Within GGA-PBEsol, PbSn₂Co₃Th₃ [Amm2] is found to have a cell volume of 372.7 Å³, a number of atoms in the cell of 18 and a volume per atom of 20.70 Å³. MgAuSb [F-43m] was studied in r²SCAN, where its unit cell volume (Z = 4) equals 271.8 Å³. Zn₂MgO₃ [Cm] was studied in GGA-PBE, where its cell volume V equals 295.5 Å³ and its number of atoms in the cell equals 24. Within r²SCAN, GaCuPt₂ [I4/mmm] is found to have a cell volume (8 atoms) of 111.4 Å³. Within GGA-PBEsol, Ga2AlAs3 [Cmc21] is found to have a unit cell volume (24 atoms) of 545.2 Å³ and a volume per atom of 22.72 Å³. Within r²SCAN, LuZnBePO₄F₄ [Pmma] is found to have a unit-cell volume of 259.4 Å³ and a number of formula units Z of 2. SnInAu [C2/m] was studied in HSE, where its unit cell volume equals 298.1 Å³ and its number of formula units Z equals 4. Within GGA-PBE, Ti₂Li₃SbO₆ [C2/m] is found to have a conventional cell volume (24 atoms) of 258.6 Å³.